Simulation summary

When Sc6PTe3S2 in C2/m is calculated with DFT (r2SCAN), the volume-normalised absorption cross-section of a small spherical particle in water over 400–700 nm is 18 μm²/μm³ and the volume-normalised absorption cross-section of a small spherical particle in water over 700–1350 nm is 11 μm²/μm³. We ran DFT (r2SCAN) on TaFe2Pt in I-4m2 and found that its volume-normalised absorption cross-section of a small spherical particle in water over 400–700 nm is 9.3 μm²/μm³ and its volume-normalised absorption cross-section of a small spherical particle in water over 700–1350 nm is 4.0 μm²/μm³. When Ca3Pd2Au in Cmmm is calculated with DFT (r2SCAN), the volume-normalised absorption cross-section of a small spherical particle in water over 400–700 nm is 39 μm²/μm³ and the volume-normalised absorption cross-section of a small spherical particle in water over 700–1350 nm is 3.6 μm²/μm³. When PtAuZn in Amm2 is calculated with DFT (r2SCAN), the volume-normalised absorption cross-section of a small spherical particle in water over 400–700 nm is 18 μm²/μm³ and the volume-normalised absorption cross-section of a small spherical particle in water over 700–1350 nm is 4.3 μm²/μm³. We ran DFT (r2SCAN) on Ca3Cu3Si in C2/m and found that its volume-normalised absorption cross-section of a small spherical particle in water over 400–700 nm is 32 μm²/μm³ and its volume-normalised absorption cross-section of a small spherical particle in water over 700–1350 nm is 6.0 μm²/μm³. We ran DFT (r2SCAN) on Ni2PtGe4 in R-3m and found that its volume-normalised absorption cross-section of a small spherical particle in water over 400–700 nm is 13 μm²/μm³ and its volume-normalised absorption cross-section of a small spherical particle in water over 700–1350 nm is 5.6 μm²/μm³. When Y2Pd3Ga4 in Cmce is calculated with DFT (r2SCAN), the volume-normalised absorption cross-section of a small spherical particle in water over 400–700 nm is 23 μm²/μm³ and the volume-normalised absorption cross-section of a small spherical particle in water over 700–1350 nm is 4.5 μm²/μm³. When Zr5PtSb3 in P63/mcm is calculated with DFT (r2SCAN), the volume-normalised absorption cross-section of a small spherical particle in water over 400–700 nm is 15 μm²/μm³ and the volume-normalised absorption cross-section of a small spherical particle in water over 700–1350 nm is 4.8 μm²/μm³. We ran DFT (r2SCAN) on Ba2CaPtO6 in Fm-3m and found that its volume-normalised absorption cross-section of a small spherical particle in water over 400–700 nm is 9.2 μm²/μm³ and its volume-normalised absorption cross-section of a small spherical particle in water over 700–1350 nm is 10 μm²/μm³. When UOS in P4/nmm is calculated with DFT (r2SCAN), the volume-normalised absorption cross-section of a small spherical particle in water over 400–700 nm is 7.0 μm²/μm³ and the volume-normalised absorption cross-section of a small spherical particle in water over 700–1350 nm is 2.9 μm²/μm³. When HfCu4Zn5 in P4/mmm is calculated with DFT (r2SCAN), the volume-normalised absorption cross-section of a small spherical particle in water over 400–700 nm is 26 μm²/μm³ and the volume-normalised absorption cross-section of a small spherical particle in water over 700–1350 nm is 1.8 μm²/μm³. We ran DFT (r2SCAN) on SrIrIn4 in Pmma and found that its volume-normalised absorption cross-section of a small spherical particle in water over 400–700 nm is 13 μm²/μm³ and its volume-normalised absorption cross-section of a small spherical particle in water over 700–1350 nm is 3.3 μm²/μm³. When BaRhIn2 in Cmcm is calculated with DFT (r2SCAN), the volume-normalised absorption cross-section of a small spherical particle in water over 400–700 nm is 22 μm²/μm³ and the volume-normalised absorption cross-section of a small spherical particle in water over 700–1350 nm is 6.7 μm²/μm³. We ran DFT (r2SCAN) on CrCuAl2 in P4/mmm and found that its volume-normalised absorption cross-section of a small spherical particle in water over 400–700 nm is 13 μm²/μm³ and its volume-normalised absorption cross-section of a small spherical particle in water over 700–1350 nm is 5.7 μm²/μm³. When RhPd2Pt2 in R-3m is calculated with DFT (r2SCAN), the volume-normalised absorption cross-section of a small spherical particle in water over 400–700 nm is 11 μm²/μm³ and the volume-normalised absorption cross-section of a small spherical particle in water over 700–1350 nm is 2.2 μm²/μm³. When BiCr2TiO8 in Cmmm is calculated with r2SCAN+U, the volume-normalised absorption cross-section of a small spherical particle in water over 400–700 nm is 6.2 μm²/μm³ and the volume-normalised absorption cross-section of a small spherical particle in water over 700–1350 nm is 3.0 μm²/μm³.